Simulation summary

r2SCAN meta-GGA run on LaMoRuP2 (I-4m2) finished: mean Bader basin volume V_Bader of La = 21.5 Å3, mean Bader basin volume V_Bader of Mo = 15.5 Å3, mean Bader basin volume V_Bader of Ru = 17.2 Å3, mean Bader basin volume V_Bader of P = 18.4 Å3
r2SCAN meta-GGA run on MoRhP (Pnma) finished: mean Bader basin volume V_Bader of Mo = 13.5 Å3, mean Bader basin volume V_Bader of Rh = 14.3 Å3, mean Bader basin volume V_Bader of P = 12.8 Å3
r2SCAN meta-GGA run on Ba2Mg4InGe3 (P-4m2) finished: mean Bader basin volume V_Bader of Ba = 28.8 Å3, mean Bader basin volume V_Bader of Mg = 8.0 Å3, mean Bader basin volume V_Bader of In = 37.9 Å3, mean Bader basin volume V_Bader of Ge = 43.3 Å3
r2SCAN meta-GGA run on La3MgIr (P-1) finished: mean Bader basin volume V_Bader of La = 29.8 Å3, mean Bader basin volume V_Bader of Mg = 35.6 Å3, mean Bader basin volume V_Bader of Ir = 31.6 Å3